r2SCAN meta-GGA run on Ba₃Ni₄P₄H₂ in P4mm finished: root-mean-square Fermi velocity = 4.48 10⁵ m/s, ratio of the middle to the lowest plasma frequency = 15.7